DFT results

formula; symmetry; method; volume of the conventional unit cell (Z = 1) [Å³]
Zr3MoC2N2; #187; r2SCAN+D3(BJ)-ATM; 93.27